Calculated properties

Compound; Symmetry; Theory; Result
MoBa₂O₅; No. 33; r²SCAN; "compliances at 0 K (S11) 14.4 1/TPa; compliances at 0 K (S22) 10.6 1/TPa; compliances at 0 K (S33) 11.0 1/TPa; compliances at 0 K (S12) -5.82 1/TPa; compliances at 0 K (S13) 0.71 1/TPa; compliances at 0 K (S23) -4.61 1/TPa"
Nb₂Ba₃O₇; No. 139; r²SCAN; "compliances at 0 K (S11 + S12) 3.48 1/TPa; compliances at 0 K (S13) -1.24 1/TPa; compliances at 0 K (S33) 5.31 1/TPa"
FeMnGe; No. 164; r²SCAN; "compliances at 0 K (S11 + S12) 3.44 1/TPa; compliances at 0 K (S13) -1.35 1/TPa; compliances at 0 K (S33) 10.2 1/TPa"
TiCrP; P-62m; r²SCAN; "compliances at 0 K (S11 + S12) 2.38 1/TPa; compliances at 0 K (S13) -0.90 1/TPa; compliances at 0 K (S33) 4.05 1/TPa"
Y₅Ge₃; No. 193; r²SCAN; "compliances at 0 K (S11 + S12) 5.21 1/TPa; compliances at 0 K (S13) -1.48 1/TPa; compliances at 0 K (S33) 9.36 1/TPa"
GdAlO3 perovskite; Pnma; r²SCAN; "compliances at 0 K (S11) 4.18 1/TPa; compliances at 0 K (S22) 3.92 1/TPa; compliances at 0 K (S33) 3.27 1/TPa; compliances at 0 K (S12) -1.18 1/TPa; compliances at 0 K (S13) -0.82 1/TPa; compliances at 0 K (S23) -1.14 1/TPa"